Simulation summary

Compound & Space group & Case & Theory & Remark & Result & experiment \\
\hline
calcium carbonate & P2_12_12_1 & - & DFT (r2SCAN) & - & compression modulus 65 GPa & CaCO3 (calcite, R-3c): bulk modulus = 76.8 GPa (isotropic polycrystalline average) \\
PtSnBr4Cl2 & P1 & - & hybrid DFT (HSE06) & - & theoretical direct band gap 1.99 eV & - \\
InSbSe2Te & - & sheet & PBE+D3(BJ) & doubtful & E_vac − E_VBM 5.63 eV & - \\
ZnCdAsI (11-20) surface & R3m & 8.9 Å film & DFT (PBE) & doubtful: it includes the strain energy of another functional's geometry & γ_surf 0.12 J/m2 & - \\
ilmenite nickel(II) titanate & R-3 & - & DFT (PBEsol) & not the ground state & ρ 5.243 g/cm^3; mean nearest-neighbor separation 1.901 Å; unit-cell parameter a 5.003 Å; lattice parameter c 13.55 Å; Ni–neighbour distance averaged over the 6 closest atoms 2.034 Å & density = 5 g/cm³ (hexagonal, 298 K), a = 5.031, c = 13.788 Å (ilmenite, 298 K) \\
Th3ON3Br & Cmcm & - & r2SCAN+rVV10 & - & formation energy -2.46 eV atom⁻¹ & - \\
Y2Ir2In & Immm & - & DFT (r2SCAN) & - & formation energy -0.86 eV atom⁻¹ & - \\
Zr2SnH3 & P-3m1 & - & DFT (r2SCAN) & - & formation energy -0.50 eV atom⁻¹ & - \\
SiGe & P-3m1 & - & Tersoff (force field) & - & mean atomic volume 21.3 A^3/atom & - \\
tin carbide & R-3m & - & PET-OMAD-S (machine-learned potential) & - & lowest Γ-point phonon frequency excluding acoustic modes (imaginary reported as negative) 36.30 1/cm & - \\
Cd2ZnS3 & P3m1 & - & DFT (PBEsol) & - & unit-cell parameter a 4.000 Å; lattice parameter c 9.908 Å; ρ 4.674 g/cm^3; mean nearest-neighbor separation 2.421 Å & - \\
Nb3YS6 & R32 & - & DFT (r2SCAN) & - & net magnetic moment μ 0.00 μ_B/atom & - \\
Fe4Ba4O11 & C2/m & - & DFT (r2SCAN) & - & formation energy -2.25 eV atom⁻¹ & - \\
greenockite (cadmium sulphide) & - & - & Stillinger-Weber (force field) & - & lowest Γ-point phonon frequency excluding acoustic modes (imaginary reported as negative) 96.48 1/cm & - \\
Zr3HfN4 & Pm-3m & - & DFT (PBE) & - & D(E) averaged from about 0.4 eV below to about 0.4 eV above EF 0.317 states/eV per atom & - \\
Al2La2Si3 & R-3m & - & DFT (r2SCAN) & - & mean atomic volume 24.2 A^3/atom & - \\